First-principles data

With AM05, we obtain for SrBrI (#129) a volume of the conventional unit cell of 208.6 Å³ and a number of formula units Z of 2.
Calculations on YPt2Pd3 (R-3m) with PET-OMAD-S (machine-learned potential) yield a volume of the conventional unit cell (hexagonal axes, 36 atoms) of 575.5 Å³ and a volume per atom of 15.99 Å³.
Calculations on Hf$_2$Sn$_2$PtS$_{10}$ (#164) with rVV10 yield a volume of the conventional unit cell of 335.9 Å³ and a number of atoms in the cell of 15.
Calculations on ZnAu$_2$O$_2$ (#139) with r2SCAN yield a volume of the conventional unit cell (Z = 4) of 408.2 Å³.
Calculations on InAlP$_2$ (#166) with AM05 yield a volume of the conventional unit cell (hexagonal axes) of 216.6 Å³, a number of formula units Z of 3 and a volume per atom of 18.05 Å³.
With PBEsol, we obtain for RbKCdSi (#38) a volume of the conventional unit cell of 541.0 Å³, a number of formula units Z of 4 and a volume per atom of 33.81 Å³.
Calculations on ordered Al$_{0.2}$Sc$_{0.8}$N (#87) with PET-OMat-S (machine-learned potential) yield a volume of the conventional unit cell (20 atoms) of 220.0 Å³.
With PBEsol, we obtain for Mn2FeSSe2 (P3m1) a volume of the conventional unit cell of 94.32 Å³ and a number of formula units Z of 1.
With PBE, we obtain for Ta$_2$Nb$_3$Si$_2$B (#46) a volume of the conventional unit cell of 485.8 Å³ and a number of formula units Z of 4.
Calculations on K$_8$Pr$_6$Se$_3$S$_{12}$ (#3) with r2SCAN+rVV10 yield a volume of the conventional unit cell (29 atoms) of 820.4 Å³.
Calculations on Nb (Im-3m) with PBE yield a volume of the conventional unit cell of 36.37 Å³ and a number of atoms in the cell of 2.
With r2SCAN, we obtain for ZrTi$_2$Mo$_2$N$_5$ (#12) a volume of the conventional unit cell of 205.4 Å³ and a number of atoms in the cell of 20.
With optB88-vdW, we obtain for LaAu$_2$ZnSn (#22) a volume of the conventional unit cell (20 atoms) of 463.7 Å³.
Calculations on Cu$_3$Ag$_3$Sn$_4$Si$_6$P$_{12}$ (#160) with HSE06 yield a volume of the conventional unit cell (hexagonal axes, 84 atoms) of 1612 Å³.
With PBE, we obtain for SnGe$_3$Te$_4$ (#166) a volume of the conventional unit cell (hexagonal axes) of 696.6 Å³ and a number of formula units Z of 3.
Calculations on Cs4SnGeCl12 (R-3m) with r2SCAN+D3(BJ)-ATM yield a volume of the conventional unit cell (hexagonal axes) of 1640 Å³, a number of formula units Z of 3 and a volume per atom of 30.37 Å³.
Calculations on PuTa3O10 (Fddd) with r2SCAN yield a volume of the conventional unit cell (112 atoms) of 1524 Å³.
Calculations on Cu4InSn2Bi (Pmm2) with MACE-MPA-0 (machine-learned potential) yield a volume of the conventional unit cell of 159.3 Å³, a number of atoms in the cell of 8 and a volume per atom of 19.91 Å³.
With MS1, we obtain for LiMgVO$_4$ (#63) a volume of the conventional unit cell of 302.4 Å³ and a number of atoms in the cell of 28.
With HSE06, we obtain for Co$_3$AuO$_6$ (#10) a volume of the conventional unit cell of 121.7 Å³ and a number of formula units Z of 1.
With r2SCAN, we obtain for BaSr$_2$CaPt (#123) a volume of the conventional unit cell (Z = 1) of 214.1 Å³.
With PET-OMat-S (machine-learned potential), we obtain for Zn4PbTe5 (R-3m) a volume of the conventional unit cell (hexagonal axes) of 787.0 Å³ and a number of formula units Z of 3.
With PET-OMat-S (machine-learned potential), we obtain for FePt2Ni6 (C2/m) a volume of the conventional unit cell (Z = 2) of 217.4 Å³.
With r2SCAN, we obtain for Sc$_6$Ir$_3$RhSn$_2$ (#107) a volume of the conventional unit cell (24 atoms) of 451.0 Å³.
Calculations on tetragonal TbPd2PtSi (terbium palladium platinum silicide) (#99) with r2SCAN yield a volume of the conventional unit cell of 88.50 Å³ and a number of formula units Z of 1.
With r2SCAN, we obtain for Ta5N3 (P31m) a volume of the conventional unit cell of 304.8 Å³ and a number of atoms in the cell of 24.
Calculations on Na$_4$CuAgP$_2$ (#12) with r2SCAN yield a volume of the conventional unit cell of 326.2 Å³ and a number of formula units Z of 2.
Calculations on Ag$_5$CuBi$_2$ (#25) with PW91 yield a volume of the conventional unit cell of 166.1 Å³ and a number of atoms in the cell of 8.
With HSEsol, we obtain for Cs$_3$Sb$_7$ (#8) a volume of the conventional unit cell of 928.2 Å³ and a number of formula units Z of 2.
With r2SCAN, we obtain for Li$_5$B$_3$O$_4$F$_6$ (#1) a volume of the conventional unit cell of 153.2 Å³ and a number of formula units Z of 1.
With r2SCAN, we obtain for CsF (#194) a volume of the conventional unit cell (Z = 2) of 109.2 Å³ and a volume per atom of 27.29 Å³.
With r2SCAN+rVV10, we obtain for ZrSiSe4 (Cmc21) a volume of the conventional unit cell of 573.4 Å³ and a number of atoms in the cell of 24.